Computed values

Crystal	Space group	Method	Result
WCoP	P-62m	DFT-PBE	unit cell volume (9 atoms) 110.4 Å³; volume per atom 12.27 Å³
orthorhombic Ca6Au2Si9	Fmmm	DFT-r2SCAN	unit cell volume 2991 Å³; number of atoms in the cell 136
tetragonal LaCu2GeSi	I4mm	PET-OMat-S (machine-learned potential)	unit cell volume (Z = 2) 176.9 Å³
orthorhombic LiCr7O8	Immm	r2SCAN+U	unit-cell volume (32 atoms) 369.3 Å³; volume per atom 11.54 Å³